DFT results

compound  symmetry  case  functional  remark  result
Hf2N2Se  P63/mmc  self-trapped hole  r²SCAN  no self-trapped carrier was found  self-trapping energy 0.00 eV
Pd3Cu2As  Cmmm  -  r²SCAN  -  L* 82; a* value 0.00; yellowness (b*) 5; metric chroma C*ab 5
LiAuS2  C2/m  (100) surface, 16.8 Å film  r²SCAN  -  VBM depth below vacuum 6.19 eV
C6H6ClNO2S  Cc  -  r²SCAN  -  bandgap (r2SCAN, SOC not included) 4.24 eV
Lu2O3(110)/NaLuS2(10-11)  -  -  r2SCAN+rVV10  -  ideal work of separation 1.13 J/m2; shortest interatomic distance across the interface 2.14 Å; interface dipole Δ -1.57 eV
Na2Pb3ThSe6  C2/m  -  r2SCAN+rVV10  -  electric field gradient Vzz at Na -0.142 ×10²¹ V/m²; (Vxx − Vyy)/Vzz at the Na site 0.48; absolute value of eQV_zz/h at the sodium nucleus 0.357 MHz; highest nuclear quadrupole resonance frequency of sodium 0.185 MHz; electric field gradient Vzz at Th 6.43 ×10²¹ V/m²; (Vxx − Vyy)/Vzz at the Th site 0.75
CsBr2  I4/mmm  -  r2SCAN+rVV10  -  theoretical band-gap energy 2.11 eV
BaScSiF  P4/nmm  -  HSE06  -  minimum optical phonon frequency ω_min at the Γ point (imaginary modes negative) 61.35 cm^-1